DFT results

formula & space group & system & theory & remark & highest-frequency Γ mode without LO–TO splitting [cm^-1] \\
\hline
rhombohedral InVO2 (indium vanadium oxide) & No. 166 & under +3% shear between [0001] and [1-100] & PBEsol & without LO-TO splitting & 486 \\
Y2SiMoO8 & I-4 & +2.4% biaxial strain in the (001) plane & r2SCAN & without LO-TO splitting & 878 \\
LiBeP & P63/mmc & - & optPBE-vdW & without LO-TO splitting & 679 \\
SrPtO3 & Cmcm & - & r2SCAN & without LO-TO splitting & 635 \\